According to r2SCAN+rVV10, a (20-1)-oriented surface of F4O4TeZn3 (P2/m, #10) has a semilocal ionisation potential IP = E_vac − E_V of 8.37 eV and a CBM depth below vacuum (semi-local functional) of 6.46 eV. At the r2SCAN+rVV10 level, a (110)-oriented surface of Li2O (Fm-3m, #225) (atoms: as cut) shows a semilocal ionisation potential IP = E_vac − E_V of 5.60 eV and a CBM depth below vacuum (semi-local functional) of -0.11 eV.